DFT results

| compound | symmetry | method | highest principal refractive index n_max (λ → ∞) | Wemple–DiDomenico oscillator energy [eV] |
|---|---|---|---|---|
| ordered inverse spinel Zn2SnO4 | P4122, #91 | r2SCAN with the gap of HSE06, with independent particles | 1.93 | 9.3 |